Q: What does r²SCAN+rVV10 give for KLuTe₂ (R3̄m, no. 166)?
A: The magnetic moment is 0.00 μB per formula unit.

Task: estimate the r2SCAN result for LaIrZnSnSi (P4/nmm, no. 129).
Answer: total magnetic moment 0.00 μB/formula unit

Q: What does r2SCAN give for ZnCr2Te4 (Fd-3m)?
A: The magnetic moment per formula unit is 6.00 μB.

Task: estimate the r2SCAN result for Ta₃GaB₄ (Pmmm, no. 47).
Answer: net moment per formula unit 0.00 μB

Q: What does r²SCAN+U+rVV10 give for RbTl₂MoBr₆ (P2₁/c, no. 14)?
A: The magnetic moment is 3.0 μB/formula unit.

Task: estimate the r²SCAN+D4 result for Sb2Se3 (P21/c).
Answer: net magnetic moment 0.00 μB per formula unit

Q: What does r²SCAN0 give for MnO (Cmc2₁, no. 36)?
A: The net moment is 0.00 μB per formula unit.

Task: estimate the r2SCAN result for Sc₈Ag₄Ga₃Sn (Pm3̄m, no. 221).
Answer: total spin moment 0.00 μB per formula unit

Q: What does r2SCAN give for Hf₂Zn₃Al (P6₃/mmc, no. 194)?
A: The magnetic moment is 1.58 μB per formula unit.

Task: estimate the BEEF-vdW result for YNiF5 (C2/c) (remark: not the ground state).
Answer: magnetic moment per formula unit 2.00 μB

Task: estimate the HSE06 result for Li₄MgO₃ (Ibca, no. 73).
Answer: total spin moment per formula unit 0.00 μB

Task: estimate the HSE06 result for MnGe₇O₁₆ (Cmmm, no. 65).
Answer: net magnetic moment per formula unit 0.00 μB

Q: What does r2SCAN give for KC₂O₃F₃ (P1, no. 1)?
A: The total magnetic moment is 0.00 μB/formula unit.

Task: estimate the RPBE result for FePtNi₂ (P2/m, no. 10) (remark: another spin order may be lower).
Answer: total spin moment per formula unit 4.66 μB

Task: estimate the r²SCAN+U result for K₂PuBr₂Cl₄ (C2/m, no. 12).
Answer: magnetic moment 4.00 μB per formula unit

Q: What does PBE give for Li₁₀Mn₂O₇ (P1̄, no. 2)?
A: The magnetic moment is 0.00 μB per formula unit.

Task: estimate the PBE result for Cs2KLaF6 (Fm-3m).
Answer: magnetic moment 0.00 μB per formula unit

Task: estimate the r²SCAN+rVV10 result for Nd₅Bi₄Te (I4/m, no. 87) (remark: 4f moments left out).
Answer: total magnetic moment 0.00 μB/formula unit

Q: What does HSE06 give for SrPdTeO6 (P312)?
A: The net moment is 0.00 μB per formula unit.

Q: What does r²SCAN+U give for β-NiUO₄?
A: The net moment is 0.00 μB/formula unit.

Q: What does mBEEF give for Fe₄Co₃ (I4/mmm, no. 139)?
A: The magnetic moment is 16.70 μB per formula unit.

Task: estimate the r2SCAN result for FeCo2 (P4/mmm).
Answer: net magnetic moment per formula unit 6.6 μB

Q: What does r2SCAN give for W₃Cr₂ (P4/mmm, no. 123)?
A: The magnetic moment is 0.21 μB/formula unit.

Q: What does r2SCAN give for Ti₂Ta₂VC₅ (I4/mmm, no. 139)?
A: The magnetic moment is 0.00 μB per formula unit.